1. magnesium boron nitride (Mg<sub>3</sub>BN<sub>3</sub>) [P4/mmm], B-on-N antisite defect, Wyckoff site 2g, x = 0, y = 0, z = 0.33, growth conditions minimizing the defect's E<sub>form</sub>: r²SCAN with HSE06 band edges (remark: further charges may be stable) energy of formation for net charge -1 with the electron chemical potential at the VBM 3.76 eV, energy of formation for net charge -2 with the electron chemical potential at the VBM 4.51 eV
2. VSnS<sub>4</sub> [Imma], (110) surface plane, 7.4 Å thick film: HSEsol electronic DOS in a window of about ±0.2 eV centered on the Fermi energy 0.143 states/eV per atom, largest on-site spin moment 1.691 Bohr magnetons